AgAu₂Cu₉ (space group P3̄m1, #164)
functional: r²SCAN
lowest ω_opt(Γ) (< 0 if imaginary): 70.49 cm-1

SnGe₁₂Si₃ (space group P3m1, #156), under biaxial strain of -1.5% in the (0001) plane
functional: GGA-PBEsol
lowest ω_opt(Γ) (< 0 if imaginary): 30.42 cm-1

HfZr₂Co₃Zn₃In₃ (space group Imm2, #44)
functional: PET-MAD-S 1.6 (machine-learned potential)
lowest ω_opt(Γ) (< 0 if imaginary): 54.70 cm-1

CaAg₃B (space group P6̄m2, #187)
functional: GGA-PBEsol
lowest ω_opt(Γ) (< 0 if imaginary): 61.29 cm-1

LuAlNb₂O₈ (space group Cm, #8)
functional: SevenNet-l3i5 (machine-learned potential)
lowest ω_opt(Γ) (< 0 if imaginary): 84.23 cm-1

InGaPSb (space group P3m1), +2.25% shear strain between [0001] and [1-100]
functional: r²SCAN
lowest ω_opt(Γ) (< 0 if imaginary): 47.36 cm-1

TaHfInC (space group P6̄m2, #187)
functional: PET-MAD-S 1.6 (machine-learned potential)
lowest ω_opt(Γ) (< 0 if imaginary): 45.53 cm-1

ScAgCuIn (space group F4̄3m, #216), under biaxial strain of +1% in the (001) plane
functional: PET-OMat-S (machine-learned potential)
lowest ω_opt(Γ) (< 0 if imaginary): 97.57 cm-1

LaAlGa2O6 (space group R-3)
functional: r²SCAN+D3(BJ)-ATM
lowest ω_opt(Γ) (< 0 if imaginary): 98.60 cm-1
average electronic part of the relative permittivity: 3.514
orientationally averaged refractive index in the long-wavelength limit: 1.875
Δn (n_e − n_o): 0.054

VWN₂ (space group Pmm2, #25)
functional: GGA-PBEsol
lowest ω_opt(Γ) (< 0 if imaginary): 217.8 cm-1

YGaF₆ (space group Fm3̄m, #225), under biaxial strain of +2% in the (001) plane
functional: r²SCAN
lowest ω_opt(Γ) (< 0 if imaginary): 47.12 cm-1
average electronic part of the relative permittivity: 1.958
orientationally averaged refractive index in the long-wavelength limit: 1.399
Δn (n_e − n_o): -0.003

Mg₂CaI₆ (space group C2/m, #12)
functional: r²SCAN+rVV10
lowest ω_opt(Γ) (< 0 if imaginary): 36.53 cm-1